formula  symmetry  functional  remark  E_mix (ref. HgLi₃ and AgLi₃, both Fm3̄m) [meV/atom]
AgHgLi6  P4/mmm  r²SCAN  doubtful: it includes the strain energy of another functional's geometry  6.066